Computed values

1. m-zirconia: rigid-ion Morse (force field) unit cell volume (Z = 4) 141.6 Å³
2. ordered ZnS$_{0.5}$Se$_{0.5}$ (R3m): LDA unit cell volume (hexagonal axes, 12 atoms) 239.3 Å³
3. hexagonal antiperovskite NaBa$_{3}$N: PBEsol unit cell volume (10 atoms) 409.5 Å³, volume per atom 40.95 Å³
4. MgMoF6 (R-3): r2SCAN+U unit cell volume (hexagonal axes, Z = 3) 319.0 Å³
5. Mn$_{2}$Ru$_{3}$Pt$_{2}$Ni$_{3}$ (P4/mmm): r2SCAN (remark: doubtful) unit cell volume 132.1 Å³, number of formula units Z 1
6. MoO2Br2 (Cc): r2SCAN+rVV10 unit cell volume 447.4 Å³, number of atoms in the cell 20
7. ZrMoN$_{2}$ (P$\bar{6}$m2): SCAN unit cell volume (Z = 1) 44.19 Å³
8. Ca(BF$_{4}$)F (C2/c): r2SCAN unit cell volume (28 atoms) 427.8 Å³